Calculated properties

According to r2SCAN meta-GGA, Cu2GeSeTe2 in No. 8 has a unit cell volume of 300.3 Å³, a number of formula units Z of 2 and a volume per atom of 25.03 Å³.